DFT results

## BeIrHf in P6_3/mmc
r2SCAN results
magnetic moment: 0.00 μB per formula unit

## CoVO3 in P-1
r²SCAN+U results
magnetic moment: 0.00 μB per formula unit

## Al6ZnSiP8 in P3m1
r2SCAN results
magnetic moment: 0.00 μB per formula unit

## MoRaO4 in P2_1/c
r²SCAN+U results
magnetic moment: 0.00 μB per formula unit

## Mn2SSe in P3m1
WC results
remark: not the ground state
magnetic moment: 9.79 μB per formula unit

## Pt4RhNi3 in I4/mmm
r2SCAN results
magnetic moment: 4.16 μB per formula unit

## cubic K2CrF6 in Fm-3m
PBE+U results
magnetic moment: 2.00 μB per formula unit

## Cs3LiSi4 in Pnma
r2SCAN results
magnetic moment: 0.00 μB per formula unit

## ScBC in P6_3/mmc
rev-vdW-DF2 results
magnetic moment: 0.00 μB per formula unit

## Ni3CoRh8Mo4 in Cm
r2SCAN results
remark: another spin order may be lower
magnetic moment: 1.71 μB per formula unit

## Fe3KGeO7 in P3
r2SCAN results
magnetic moment: 5.00 μB per formula unit

## Pt9Ca2B5 in P-6m2
r2SCAN results
magnetic moment: 0.00 μB per formula unit

## Na2MnF6 in P-3m1
r2SCAN results
remark: another spin order may be lower
magnetic moment: 3.01 μB per formula unit

## Pt2KSi2 in I4/mmm
r2SCAN results
magnetic moment: 0.00 μB per formula unit

## CrFeO3 in R-3
PBE results
magnetic moment: 2.0 μB per formula unit

## ZnSc2CrO6 in Ibca
r²SCAN+U results
remark: the magnetic order is undecided
magnetic moment: 2.0 μB per formula unit

## Al4Na3KTe6 in C2/m
r2SCAN results
magnetic moment: 0.00 μB per formula unit

## VFe2Ni3O8 in R-3m
r2SCAN results
remark: another spin order may be lower
magnetic moment: 3.00 μB per formula unit

## MnCoZn2O4 in Pm
r²SCAN+U+rVV10 results
remark: the magnetic order is undecided
magnetic moment: 2.0 μB per formula unit

## SrSnC in Cmcm
r2SCAN results
magnetic moment: 0.00 μB per formula unit

## PrAgAl3 in I4mm
PBEsol+U results
remark: doubtful: the cell isn't fully relaxed; other calculations of this phase find no net moment
magnetic moment: 1.97 μB per formula unit

## TiInTe2 in P4/mmm
r²SCAN+SOC results
remark: another spin order may be lower
magnetic moment: 2.04 μB per formula unit

## V4CaO9 in P4/n
r²SCAN+U results
remark: the magnetic order is undecided
magnetic moment: 0.00 μB per formula unit

## SnMnCu2S4 in Fmm2
HSE06 results
magnetic moment: 0.00 μB per formula unit

## BiAgCs2 in Cmcm
r2SCAN results
magnetic moment: 0.00 μB per formula unit

## Tl3BO3 in P6_3/m
r²SCAN+rVV10 results
magnetic moment: 0.00 μB per formula unit

## CoMn3Si4 in R3
WC results
magnetic moment: 1.74 μB per formula unit

## GaAuFe2Te4 in I-42m
r²SCAN+rVV10 results
magnetic moment: 0.00 μB per formula unit

## RuLiRb2Br6 in C2/m
r²SCAN+rVV10 results
magnetic moment: 0.00 μB per formula unit

## Ti5Si4 in Pnma
PBEsol results
magnetic moment: 0.00 μB per formula unit

## MgGdCu2 in Fm-3m
PBEsol+SOC results
remark: other calculations of this phase find no net moment
magnetic moment: 7.29 μB per formula unit

## NaFeN in P63mc
r2SCAN results
magnetic moment: 0.00 μB per formula unit